Calculated properties

Crystal & Space group & Method & Electronic permittivity by r2SCAN \\
\hline
Ba4P2O & Cmce & r2SCAN & 7.08 \\
NaCaSb & F-43m & r2SCAN & 6.04 \\